DFT results

Calculations on tetragonal MgAl2GeP4 (space group I-4) with DFT-r2SCAN yield a ρ_calc of 2.68 g/cm^3, an energy relative to competing phases of 31 meV per atom and a cohesive energy of the solid of 3.83 eV atom⁻¹.
With DFT-PBEsol, we obtain for Sm2Ir3PdSi4 (space group P-4m2) a ρ_calc of 10.77 g/cm^3, an average nearest-neighbor distance of 2.553 Å, a unit cell dimension a of 4.140 Å, a c of 9.858 Å and a mean distance d_avg of the 16 nearest atoms from the Sm site of 3.189 Å.
Calculations on trigonal InGa3N3Sb (space group P3m1) with DFT-PBEsol yield a ρ_calc of 6.216 g/cm^3, an average nearest-neighbor distance of 2.070 Å, a unit cell dimension a of 3.258 Å, a c of 14.18 Å and a mean distance d_avg of the 4 nearest atoms from the N site of 2.019 Å.
With r²SCAN+rVV10, we obtain for a-Al0.53B0.47O1.186N0.209 (remark: a learned potential made the glass) a volumetric mass density of 2.614 g/cm^3, a Young's modulus of 109.674 GPa, an average cation coordination of 3.802, an average nearest-neighbor bond length of 1.663 Å and a ΔE_form of -2.589 eV atom⁻¹.
Calculations on rhombohedral Tl2Pb2S3 (space group R-3m) with r²SCAN+rVV10 yield a ρ_calc of 7.87 g/cm^3, an energy relative to competing phases of 1 meV per atom and a cohesive energy of the solid of 3.44 eV atom⁻¹.
With DFT-r2SCAN, we obtain for amorphous Ca60Al20Ga20 alloy (remark: a learned potential made the glass) a density d of 2.40 g/cm^3.
Calculations on amorphous Ti92Hf8 oxide with r²SCAN+rVV10 (remark: a learned potential made the glass) yield a density d of 4.39 g/cm^3.
Calculations on trigonal Ti2Ge2Nb2N3 (space group P-3m1) with DFT-r2SCAN yield a ρ_calc of 7.07 g/cm^3, a cohesive energy of the solid of 6.04 eV atom⁻¹ and a DOS at EF of 0.479 per eV per atom.
With r²SCAN+rVV10, we obtain for rhombohedral Hf7N8 (space group R-3m) a ρ_calc of 12.81 g/cm^3, an energy relative to competing phases of 83 meV per atom, a cohesive energy of the solid of 7.58 eV atom⁻¹ and a DOS at EF of 0.08 per eV per atom.
With DFT-PBEsol, we obtain for rhombohedral Ti3CrB4 (space group R-3m) a ρ_calc of 4.701 g/cm^3, an average nearest-neighbor distance of 2.175 Å, a unit cell dimension a of 3.103 Å, a c of 30.34 Å and a mean distance d_avg of the 6 nearest atoms from the B site of 2.195 Å.
Calculations on hexagonal PaPt3 (space group P6_3/mmc) with DFT-r2SCAN yield a ρ_calc of 18.85 g/cm^3, an energy relative to competing phases of -78 meV per atom, a cohesive energy of the solid of 6.91 eV atom⁻¹ and a DOS at EF of 0.43 per eV per atom.
With DFT-r2SCAN, we obtain for orthorhombic Al2Ga2Sb3P (space group Cmm2) a ρ_calc of 4.576 g/cm^3, an average nearest-neighbor distance of 2.515 Å, a unit cell dimension a of 8.455 Å, a lattice parameter b of 8.466 Å, a c of 5.978 Å and an average nearest-neighbor distance around Ga (CN = 4) of 2.591 Å.
With DFT-r2SCAN, we obtain for cubic PdSbF6 (space group Fm-3m) a ρ_calc of 3.83 g/cm^3.
Calculations on rhombohedral YBiSe2 (space group R-3m) with r²SCAN+rVV10 yield a ρ_calc of 6.15 g/cm^3, an energy relative to competing phases of 175 meV per atom, a cohesive energy of the solid of 4.36 eV atom⁻¹ and a DOS at EF of 0.18 per eV per atom.
Calculations on Fe3TaSe5 (space group Pmm2) with r²SCAN+rVV10 yield a ρ_calc of 7.47 g/cm^3, an energy relative to competing phases of 88 meV per atom, a cohesive energy of the solid of 4.55 eV atom⁻¹ and a DOS at EF of 0.35 per eV per atom.
With DFT-r2SCAN, we obtain for tetragonal Ta3Be16C10 (space group P4/mmm) a ρ_calc of 6.04 g/cm^3, an energy relative to competing phases of 105 meV per atom, a cohesive energy of the solid of 5.80 eV atom⁻¹ and a DOS at EF of 0.05 per eV per atom.